When MgMo2O4 (magnesium molybdenum oxide) [Fd-3m] is calculated with r2SCAN+U, by a search for non-collinear orders, the total magnetization from a noncollinear calculation is 0.00 μB per formula unit. We ran r2SCAN+U, by a search for non-collinear orders on MgW2O6 [Pmn21] and found that its total magnetization from a noncollinear calculation is 0.00 μB per formula unit. When NaFe3Zr2O9 [P-3c1] is calculated with r2SCAN, by a search for non-collinear orders, the total magnetization from a noncollinear calculation is 0.00 μB per formula unit. When CsBi5Fe6O17 (cesium bismuth iron oxide) [C2] is calculated with r2SCAN+rVV10, by a search for non-collinear orders, the total magnetization from a noncollinear calculation is 0.00 μB per formula unit.